First-principles data

When rhombohedral In1 Sb1 Te1 Zn1 (space group R3m) is calculated with PET-OMAD-S (machine-learned potential), the formation enthalpy is -0.20 eV atom⁻¹.
When monoclinic Si5 Sr3 Tm2 (space group P21/m) is calculated with r²SCAN, the atomic volume is 25.0 Å³/atom.